First-principles data

* chalcopyrite ZnSiAs2: DFT-r2SCAN lowest optical phonon frequency at Γ (imaginary shown as negative) 81.23 cm⁻¹, mean κ_lat (T = 300 K) 21.80 W/(m·K), in-plane (⊥ c) lattice thermal conductivity at room temperature 22.02 W/(m·K), lattice thermal conductivity parallel to c (300 K) 21.38 W/(m·K), orientation-averaged phonon thermal conductivity at room temperature for isotopically pure material 22.70 W/(m·K); vs experiment: thermal conductivity 14 W/(m K) (298 K), thermal conductivity 0.14 W/(cm K), or 14 W/(m K) (300 K)
* C6H8Cl6Cu2N4 [P-1], ε_biax = -2.4% in the (001) plane: optB88-vdW (remark: not the ground state) maximum local spin moment 0.493 Bohr magnetons
* intermetallic CaAu2Al5 [Immm]: DFT-r2SCAN shear modulus 48.8 GPa, Young's modulus E 125 GPa, Poisson ratio 0.28, theoretical density 6.27 g/cm3, bulk modulus B 92.7 GPa, elastic anisotropy index Aᵁ 0.06
* Cd4SSe2Te [P-4m2]: DFT-r2SCAN theoretical density 5.404 g/cm3, mean nearest-neighbour distance 2.649 Å, lattice parameter a 4.391 Å, unit-cell parameter c 12.23 Å, mean Cd-site bond distance (CN = 4) 2.678 Å